With HISS, we obtain for MgNi$_{2}$Te$_{3}$ (P6$_{3}$22, hexagonal) (remark: doubtful: the cell and its end members may not have kept one structure) an enthalpy of mixing ΔH$_{mix}$ from the P63/mmc end members MgTe and NiTe of 204.7 meV/atom.